Simulation summary

| formula | space group | theory | resistivity times mean free path, ρλ (along c) [10⁻¹⁶ Ω m²] |
|---|---|---|---|
| Au5In | P-6m2 | DFT (r2SCAN) | 10.62 |
| YRh₃B₂ | P6/mmm | DFT (r2SCAN) | 5.767 |
| Pd₂Au₂Sn | I4/mmm | DFT-PBEsol | 16.27 |
| TaNbIn | I4mm | DFT (r2SCAN) | 41.05 |